RhCoMgSi (F-43m) by r2SCAN → interband ε2 (3 eV) 10, interband ε2 (5 eV) 7.7
Al2Mg3Y2 (Cmmm) by r2SCAN → interband ε2 (3 eV) 9.0, interband ε2 (5 eV) 4.8
CuNi5Si3 (P63/mcm) by r2SCAN → interband ε2 (0.5 eV) 56, interband ε2 (0.75 eV) 22, interband ε2 (1 eV) 16, interband ε2 (1.25 eV) 12, interband ε2 (1.5 eV) 14, interband ε2 (2 eV) 12
Pt3Ca5 (P63/mcm) by r2SCAN → interband ε2 (3 eV) 6.2, interband ε2 (5 eV) 5.9
Pd6Sr2SiSb (C2/m) by r2SCAN → interband ε2 (0.5 eV) 52, interband ε2 (0.75 eV) 33, interband ε2 (1 eV) 20, interband ε2 (1.25 eV) 17, interband ε2 (1.5 eV) 15, interband ε2 (2 eV) 16
Mg8Au2Ga (Immm) by r2SCAN → interband ε2 (3 eV) 10, interband ε2 (5 eV) 2.0
Ag6Mg5Y (P2/m) by r2SCAN → interband ε2 (0.5 eV) 107, interband ε2 (0.75 eV) 71, interband ε2 (1 eV) 48, interband ε2 (1.25 eV) 36, interband ε2 (1.5 eV) 25, interband ε2 (2 eV) 15
PtTmGe2 (Immm) by r2SCAN → interband ε2 (0.5 eV) 32, interband ε2 (0.75 eV) 25, interband ε2 (1 eV) 23, interband ε2 (1.25 eV) 16, interband ε2 (1.5 eV) 18, interband ε2 (2 eV) 19
GaMg2BaSi (I4mm) by r2SCAN → interband ε2 (0.5 eV) 9.5, interband ε2 (0.75 eV) 10, interband ε2 (1 eV) 17, interband ε2 (1.25 eV) 19, interband ε2 (1.5 eV) 20, interband ε2 (2 eV) 17
ZnRh4La2Ge3 (P-4m2) by r2SCAN → interband ε2 (3 eV) 13, interband ε2 (5 eV) 7.5
ordered V2Ga0.5Al0.5 (P4/mmm) by r2SCAN → interband ε2 (0.5 eV) 15, interband ε2 (0.75 eV) 27, interband ε2 (1 eV) 30, interband ε2 (1.25 eV) 28, interband ε2 (1.5 eV) 28, interband ε2 (2 eV) 23
Au4BaGe3 (P4/mmm) by r2SCAN → interband ε2 (3 eV) 12, interband ε2 (5 eV) 6.0
L21 AlCrCo2 by r2SCAN → interband ε2 (3 eV) 40, interband ε2 (5 eV) 4.9
SrPd9Al2 (I41/amd) by r2SCAN → interband ε2 (3 eV) 13, interband ε2 (5 eV) 4.3
Co3Ta (I4/mmm) by r2SCAN → interband ε2 (3 eV) 29, interband ε2 (5 eV) 10
InGe2SbTe5 (P3m1) by r2SCAN+rVV10 → interband ε2 (0.5 eV) 17, interband ε2 (0.75 eV) 35, interband ε2 (1 eV) 28, interband ε2 (1.25 eV) 28, interband ε2 (1.5 eV) 23, interband ε2 (2 eV) 33
BiGa3Pt4Sr2 (P-4m2) by r2SCAN → interband ε2 (3 eV) 7.5, interband ε2 (5 eV) 6.6
Sn4Au2Pt (C2/m) by r2SCAN → interband ε2 (3 eV) 12, interband ε2 (5 eV) 4.9
AuNiV6 (Pm-3) by r2SCAN → interband ε2 (3 eV) 17, interband ε2 (5 eV) 8.1
Al3In2IrSc3 (P-62m) by r2SCAN → interband ε2 (3 eV) 12, interband ε2 (5 eV) 9.4
In2Mg2LaBa (P-3m1) by r2SCAN → interband ε2 (3 eV) 9.8, interband ε2 (5 eV) 4.6
ZnAuSrBa (Amm2) by r2SCAN → interband ε2 (0.5 eV) 63, interband ε2 (0.75 eV) 50, interband ε2 (1 eV) 33, interband ε2 (1.25 eV) 22, interband ε2 (1.5 eV) 15, interband ε2 (2 eV) 8.0
rammelsbergite (NiAs2) (Pnnm) by r2SCAN → interband ε2 (3 eV) 23, interband ε2 (5 eV) 8.0
InAu10Ca (Pmmm) by r2SCAN → interband ε2 (0.5 eV) 117, interband ε2 (0.75 eV) 62, interband ε2 (1 eV) 35, interband ε2 (1.25 eV) 21, interband ε2 (1.5 eV) 15, interband ε2 (2 eV) 12
BaMgIrSi (P4/nmm) by r2SCAN → interband ε2 (0.5 eV) 31, interband ε2 (0.75 eV) 24, interband ε2 (1 eV) 26, interband ε2 (1.25 eV) 21, interband ε2 (1.5 eV) 14, interband ε2 (2 eV) 8.6
ordered La2NBr0.5Cl0.5 (P-6m2) by r2SCAN → interband ε2 (0.5 eV) 40, interband ε2 (0.75 eV) 31, interband ε2 (1 eV) 27, interband ε2 (1.25 eV) 16, interband ε2 (1.5 eV) 15, interband ε2 (2 eV) 6.5
YPd2Sn2 (I4/mmm) by r2SCAN → interband ε2 (0.5 eV) 39, interband ε2 (0.75 eV) 30, interband ε2 (1 eV) 19, interband ε2 (1.25 eV) 14, interband ε2 (1.5 eV) 12, interband ε2 (2 eV) 8.2
TaPd4Zn5 (P4/mmm) by r2SCAN → interband ε2 (3 eV) 9.1, interband ε2 (5 eV) 8.0
Ga4MgYb (P-6m2) by r2SCAN → interband ε2 (0.5 eV) 20, interband ε2 (0.75 eV) 34, interband ε2 (1 eV) 36, interband ε2 (1.25 eV) 36, interband ε2 (1.5 eV) 27, interband ε2 (2 eV) 33
Rh2La2Si (C2/c) by r2SCAN → interband ε2 (3 eV) 18, interband ε2 (5 eV) 8.4